Simulation summary

| Formula | Symmetry | Functional | Result | experiment |
|---|---|---|---|---|
| LaPu2H8 | Immm, no. 71 | DFT-r2SCAN | convex hull distance ΔE_hull 4 meV per atom; E_coh 3.28 eV per atom; electronic density of states at the Fermi level N(EF) 0.28 per eV per atom; γ_band 7.4 mJ/(mol K²); density 8.81 g/cm3; DFT+SOC formation energy -0.617 eV per atom | - |
| ScRuPtGa | F-43m, no. 216 | DFT-r2SCAN | convex hull distance ΔE_hull 0.0 meV per atom; E_coh 5.57 eV per atom; electronic density of states at the Fermi level N(EF) 0.10 per eV per atom; γ_band 0.96 mJ/(mol K²); density 11.26 g/cm3; DFT+SOC formation energy -0.851 eV per atom | - |
| ScZrNiZn | F-43m, no. 216 | DFT-r2SCAN | convex hull distance ΔE_hull 108 meV per atom; E_coh 4.28 eV per atom; electronic density of states at the Fermi level N(EF) 0.84 per eV per atom; γ_band 7.92 mJ/(mol K²); density 6.28 g/cm3 | - |
| Sr2Pt3ZnSb4 | P-4m2, no. 115 | DFT-r2SCAN | convex hull distance ΔE_hull 68 meV per atom; E_coh 4.01 eV per atom; electronic density of states at the Fermi level N(EF) 0.31 per eV per atom; γ_band 7.2 mJ/(mol K²); density 9.23 g/cm3; DFT+SOC formation energy -0.761 eV per atom | - |
| Ti2NiIr2AuAl2 | P-4m2, no. 115 | DFT-r2SCAN | convex hull distance ΔE_hull 89 meV per atom; E_coh 5.61 eV per atom; electronic density of states at the Fermi level N(EF) 0.31 per eV per atom; γ_band 5.84 mJ/(mol K²); density 11.41 g/cm3; DFT+SOC formation energy -0.756 eV per atom | - |
| CaInGa | P-6m2, no. 187 | DFT-r2SCAN | convex hull distance ΔE_hull 20 meV per atom; E_coh 3.02 eV per atom; electronic density of states at the Fermi level N(EF) 0.10 per eV per atom; γ_band 0.75 mJ/(mol K²); density 5.19 g/cm3 | - |
| YRhCuAu | Pmmm, no. 47 | DFT-r2SCAN | convex hull distance ΔE_hull 81 meV per atom; E_coh 4.77 eV per atom; electronic density of states at the Fermi level N(EF) 0.11 per eV per atom; γ_band 1.04 mJ/(mol K²); density 11.12 g/cm3; DFT+SOC formation energy -0.566 eV per atom | - |
| Cu13Zn3 | P-6m2, no. 187 | DFT-r2SCAN | convex hull distance ΔE_hull 2 meV per atom; E_coh 3.49 eV per atom; electronic density of states at the Fermi level N(EF) 0.26 per eV per atom; γ_band 9.9 mJ/(mol K²); density 9.00 g/cm3 | - |
| FeRu4Ir3 | Pmn21, no. 31 | DFT-r2SCAN | convex hull distance ΔE_hull 39 meV per atom; E_coh 6.46 eV per atom; electronic density of states at the Fermi level N(EF) 0.76 per eV per atom; γ_band 14.32 mJ/(mol K²); density 15.81 g/cm3; DFT+SOC formation energy -0.059 eV per atom | - |
| ErAl2Ge2 | P-3m1, no. 164 | DFT-r2SCAN | convex hull distance ΔE_hull 0.0 meV per atom; electronic density of states at the Fermi level N(EF) 0.27 per eV per atom; γ_band 3.20 mJ/(mol K²); density 5.99 g/cm3 | density 6.032 g/cm³ (Al2CaSi2 type, X-ray density, powder XRD Rietveld) |
| Rh2CuAl | Fm-3m | DFT-r2SCAN | convex hull distance ΔE_hull 41 meV per atom; E_coh 5.16 eV per atom; electronic density of states at the Fermi level N(EF) 0.81 per eV per atom; γ_band 7.64 mJ/(mol K²); density 9.49 g/cm3 | - |
| Sr2Pt3AuSi4 | P-4m2, no. 115 | DFT-r2SCAN | convex hull distance ΔE_hull 21 meV per atom; E_coh 5.14 eV per atom; electronic density of states at the Fermi level N(EF) 0.38 per eV per atom; γ_band 9.0 mJ/(mol K²); density 9.51 g/cm3; DFT+SOC formation energy -0.861 eV per atom | - |
| La2Pd3PtGa2 | P3m1, no. 156 | DFT-r2SCAN | convex hull distance ΔE_hull 36 meV per atom; E_coh 4.87 eV per atom; electronic density of states at the Fermi level N(EF) 0.48 per eV per atom; γ_band 9.04 mJ/(mol K²); density 9.38 g/cm3; DFT+SOC formation energy -0.922 eV per atom | - |
| SrY2Zn3 | P4/mmm, no. 123 | DFT-r2SCAN | convex hull distance ΔE_hull 46 meV per atom; E_coh 2.72 eV per atom; electronic density of states at the Fermi level N(EF) 0.69 per eV per atom; γ_band 9.78 mJ/(mol K²); density 5.20 g/cm3 | - |
| Ir2AgSn4 | R-3m, no. 166 | DFT-r2SCAN | convex hull distance ΔE_hull 67 meV per atom; E_coh 4.50 eV per atom; electronic density of states at the Fermi level N(EF) 0.40 per eV per atom; γ_band 6.58 mJ/(mol K²); density 10.66 g/cm3; DFT+SOC formation energy -0.177 eV per atom | - |
| BaAu2Zn3 | P6/mmm, no. 191 | DFT-r2SCAN | convex hull distance ΔE_hull 86 meV per atom; E_coh 2.62 eV per atom; electronic density of states at the Fermi level N(EF) 0.45 per eV per atom; γ_band 6.42 mJ/(mol K²); density 9.65 g/cm3; DFT+SOC formation energy -0.411 eV per atom | - |